{"compound": "Ca₂O₂BrCl", "space_group": "C2/m, No. 12", "method": "HSE06+D3(BJ)", "conventional cell volume [Å³]": 475.8, "number of atoms in the cell": 24}